| compound | symmetry | method | states at the Fermi level [per eV per atom] |
|---|---|---|---|
| Sr2Ca3Mg4 | P-3m1 | DFT-r2SCAN | 0.91 |
| CmSiO4 | I41/amd | DFT-r2SCAN | 0.40 |
| ZrTi4Co | C2/m | DFT-r2SCAN | 0.85 |
| nickel indium germanide (Ni₇InGe₂) | I4/mmm | DFT-r2SCAN | 0.40 |
| barium silver antimonide (Ba₂AgSb₃) | Fmmm | r2SCAN+rVV10 | 0.30 |
| strontium iridium tin antimonide (Sr₂Ir₄SnSb₃) | P-4m2 | DFT-r2SCAN | 0.39 |
| ScIr3B3 | P63/m | DFT-r2SCAN | 0.36 |
| strontium gallium germanide (SrGa₂Ge₂) | Pnma | DFT-r2SCAN | 0.13 |
| MgCu₆Al₈ intermetallic | R-3 | DFT-r2SCAN | 0.25 |
| Pt2ZrGa | P63/mmc | DFT-r2SCAN | 0.52 |
| zirconium titanium tantalum nitride (Zr₃Ti₂TaN₆) | C2/m | DFT-r2SCAN | 0.40 |
| SrRh2P4 | I4/mmm | DFT-r2SCAN | 0.36 |
| Ba₃Mg₇Ag₄ intermetallic | C2/m | DFT-r2SCAN | 0.66 |
| chromium tin sulfide (CrSnS₃) | P2₁/m | r2SCAN+rVV10 | 0.073 |
| IrS2 | P-1 | r2SCAN+rVV10 | 0.023 |
| NiPdZnIn intermetallic | F-43m | DFT-r2SCAN | 0.43 |
| Zr7In3 | C2/m | DFT-r2SCAN | 1.03 |
| Zn₇Ga₄Al intermetallic | P-3m1 | DFT-r2SCAN | 0.27 |
| Pd₂CuIn₃ intermetallic | P4/mmm | DFT-r2SCAN | 0.31 |
| CoNi₈Cu₂ intermetallic | C2/m | DFT-r2SCAN | 0.88 |
| Dy2AlGe2 | P4/mbm | DFT-r2SCAN | 0.32 |
| Zr5Co2Rh | I4/mcm | DFT-r2SCAN | 1.00 |
| lanthanum cobalt carbide (La₃CoC₄) | C2/m | DFT-r2SCAN | 0.19 |
| Mg₃CuZn₂ intermetallic | Cmcm | DFT-r2SCAN | 0.28 |
| NiPo | P6₃/mmc | DFT-r2SCAN | 0.60 |
| Y₄SnSe₂S | Imma | r2SCAN+rVV10 | 0.31 |
| Sr3Ir2Sb4 | C2/m | r2SCAN+rVV10 | 0.38 |
| BaMgGa₃ intermetallic | I-4m2 | DFT-r2SCAN | 0.37 |
| thallium neptunium sulfide (Tl₃NpS₃) | P2₁/m | r2SCAN+rVV10 | 0.15 |
| hafnium zirconium niobium nitride (HfZr₂NbN₄) | P2/m | DFT-r2SCAN | 0.37 |
| Zr4InGe | P4/mcc | DFT-r2SCAN | 0.77 |
| tantalum nickel germanide (Ta₂NiGe) | P2₁/m | DFT-r2SCAN | 0.69 |